First-principles data

We ran r²SCAN+U, Reuss's bound at 300 K on Mn5O8 (space group C2/m) and found that its Reuss-averaged bulk modulus at 300 K from r2SCAN with a Hubbard U correction is 146.4 GPa.